First-principles data

stannite CuZn₂GaS₄ was studied in PBEsol, where its unit cell volume equals 300.2 Å³ and its number of atoms in the cell equals 16.
tetragonal Ba₂SbTaO₆ (space group P4/mmm) was studied in PBE, where its volume of the unit cell (10 atoms) equals 154.8 Å³.
Within r²SCAN+rVV10, tetragonal Rb₂LiInI₆ (space group I4) is found to have a unit-cell volume of 782.4 Å³ and a number of formula units Z of 2.
cubic CsPbCl3 (space group Pm-3m) was studied in PET-OMAD-S+D3(BJ) (machine-learned potential), where its unit cell volume equals 171.2 Å³, its number of atoms in the cell equals 5 and its volume per atom equals 34.24 Å³.
Within PBE, monoclinic Au₂SiS₃ (space group Cc) is found to have a conventional cell volume (Z = 4) of 649.7 Å³ and a volume per atom of 27.07 Å³.
Within r²SCAN+rVV10, SnS2 (space group R-3m) is found to have a cell volume (hexagonal axes, 9 atoms) of 209.7 Å³.
rhombohedral CaBi₂SnO₆ (space group R3) was studied in HSE06, where its unit cell volume (hexagonal axes, 30 atoms) equals 451.5 Å³.
Within PET-OMat-S (machine-learned potential), monoclinic Ba₂AgAuAsP (space group Cm) is found to have a volume of the conventional unit cell (Z = 4) of 659.5 Å³.